## KCu2BN2 (space group I4/mmm)
r2SCAN meta-GGA results
unit cell volume (Z = 2): 144.3 Å³

## C14 Mo2Co3Si
r2SCAN meta-GGA results
unit cell volume (Z = 2): 142.9 Å³

## LaIrGe2Si (space group I4mm)
DFT (PBEsol) results
unit cell volume: 189.4 Å³
number of atoms in the cell: 10
volume per atom: 18.94 Å³

## In6GaSb7 (space group R3)
MACE-MPA-0 (machine-learned potential) results
unit cell volume (hexagonal axes, Z = 3): 1474 Å³
volume per atom: 35.11 Å³

## Na6Mn5Te8 (space group C2)
r2SCAN meta-GGA results
unit cell volume (38 atoms): 1156 Å³

## PdZn2 (space group Fm-3m)
HSE06 hybrid DFT results
unit cell volume (Z = 4): 209.9 Å³

## Ti2TaCo (space group P4/mmm)
r2SCAN meta-GGA results
unit cell volume: 61.80 Å³
number of formula units Z: 1
volume per atom: 15.45 Å³

## Sn3SiGe4 (space group R3m)
optB88-vdW results
unit cell volume (hexagonal axes, 24 atoms): 682.9 Å³

## Sc4InGeC2 (space group P-6m2)
HSE12s results
unit cell volume: 140.7 Å³
number of formula units Z: 1

## PbAl2ZrO6 (space group P-3m1)
r2SCAN meta-GGA results
unit cell volume: 122.1 Å³
number of atoms in the cell: 10
volume per atom: 12.21 Å³

## Sn2BiSbSeS4 (space group Cm)
DFT (PBEsol) results
unit cell volume (18 atoms): 464.3 Å³

## MnCo7 (space group Fm-3m)
MEAM (force field) results
unit cell volume (32 atoms): 355.6 Å³

## TiNb2 (space group P21/m)
r²SCAN+rVV10 results
unit cell volume (12 atoms): 210.7 Å³

## AlNiBN (space group P4/nmm)
MACE-MPA-0 (machine-learned potential) results
unit cell volume (Z = 2): 73.96 Å³
volume per atom: 9.245 Å³

## Y2ZnAl3 (space group R-3m)
r2SCAN meta-GGA results
unit cell volume (hexagonal axes): 356.8 Å³
number of formula units Z: 3

## PtPd5 (space group P-6m2)
PET-OMAD-S (machine-learned potential) results
unit cell volume (Z = 1): 88.01 Å³